Calculated properties

Q: What does GGA-PBE give for In$_2$ZrF$_6$ (P4$_2$/m)?
A: The volume of the unit cell (18 atoms) is 520.7 Å³.

Q: What does SCAN+rVV10 give for Li2MgF4 (Cmmm)?
A: The cell volume V is 136.0 Å³ and the number of formula units Z is 2.

Task: estimate the GGA-PBEsol result for CsCrBr3 (C2/m).
Answer: cell volume V (Z = 4) 611.2 Å³

Task: estimate the PET-MAD-S 1.6 (machine-learned potential) result for alpha-ZnCl$_2$.
Answer: unit cell volume (Z = 4) 313.2 Å³

Q: What does r2SCAN+rVV10 give for SrEuGeSe$_4$ (Ama2)?
A: The unit cell volume is 789.0 Å³ and the number of atoms in the cell is 28.

Task: estimate the r²SCAN result for IrRh (Pmmn).
Answer: unit cell volume (Z = 2) 55.79 Å³ and volume per atom 13.95 Å³

Task: estimate the GGA-PBE result for Cs$_5$CuSe$_3$ (P6$_3$/mmc).
Answer: cell volume V 886.1 Å³ and number of formula units Z 2

Task: estimate the MACE-MPA-0 (machine-learned potential) result for HfWO$_4$ (Cmmm) (remark: doubtful: it relaxed to a cell whose proportions differ from the given one's by over 8%).
Answer: volume of the conventional unit cell 152.1 Å³, number of formula units Z 2 and volume per atom 12.67 Å³

Task: estimate the GGA-PBE result for EuCrO3 (Pm-3m).
Answer: volume of the unit cell 56.20 Å³ and number of formula units Z 1

Q: What does r²SCAN give for YFe$_8$Al$_4$ (I4/mmm)?
A: The cell volume V is 364.3 Å³, the number of atoms in the cell is 26 and the volume per atom is 14.01 Å³.

Q: What does LAK give for HfNbCN (P4/mmm)?
A: The cell volume (4 atoms) is 47.21 Å³ and the volume per atom is 11.80 Å³.

Task: estimate the r²SCAN result for KMg$_3$In$_2$ (P6/mmm).
Answer: volume of the unit cell 171.1 Å³ and number of formula units Z 1

Task: estimate the GGA-PBEsol result for Ta2ZrV2N5 (P3m1).
Answer: conventional cell volume (Z = 1) 100.3 Å³

Q: What does rigid-ion Morse (force field) give for TiSiO$_4$ (F-43m)?
A: The volume of the conventional unit cell is 480.4 Å³ and the number of formula units Z is 4.

Q: What does GGA-PBE give for wurtzite GaSb (P63mc)?
A: The unit-cell volume is 120.0 Å³ and the number of atoms in the cell is 4.

Task: estimate the r²SCAN result for In$_3$N (Imm2).
Answer: unit cell volume 172.2 Å³ and number of atoms in the cell 8

Q: What does rev-vdW-DF2 give for CuPt-ordered InAlP$_2$?
A: The unit cell volume (hexagonal axes) is 281.4 Å³ and the number of atoms in the cell is 12.

Task: estimate the GGA-PBEsol result for rock-salt PbSe (Fm-3m).
Answer: unit cell volume 226.5 Å³, number of atoms in the cell 8 and volume per atom 28.32 Å³

Q: What does r²SCAN give for SrMgGaAl2 (Imm2)?
A: The conventional cell volume (10 atoms) is 228.1 Å³.

Task: estimate the r2SCANh result for Th$_2$SbON (I-4m2).
Answer: volume of the unit cell (10 atoms) 211.2 Å³ and volume per atom 21.12 Å³

Task: estimate the PET-OMat-S (machine-learned potential) result for beta-Si$_3$N$_4$ (P6$_3$/m).
Answer: unit-cell volume (Z = 2) 148.6 Å³

Task: estimate the r²SCAN result for Sr2VPtO6 (Fm-3m).
Answer: volume of the unit cell (40 atoms) 485.7 Å³

Task: estimate the r2SCAN+rVV10 result for RhOCl (Pmmn).
Answer: volume of the unit cell (6 atoms) 96.48 Å³ and volume per atom 16.08 Å³

Task: estimate the r2SCAN+rVV10 result for SrY3Si4 (Imm2).
Answer: volume of the unit cell (Z = 2) 365.6 Å³